{"compound": "elpasolite Cs2NaYF6", "method": "r2SCAN", "mean Cs on-site force constant [N/m]": 39, "mean Na on-site force constant [N/m]": 51, "mean Y on-site force constant [N/m]": 293, "mean F on-site force constant [N/m]": 73}
{"compound": "ScZn2", "space_group": "Imma, No. 74", "method": "r2SCAN", "ε′(633 nm)": -6.5, "imaginary relative permittivity (2nk) at 633 nm": 12}